Computed values

VPdPt (Pmmm), (1,1) superlattice / DFT (r2SCAN) / mean Pd–neighbor distance (12 nearest neighbors) 2.721 Å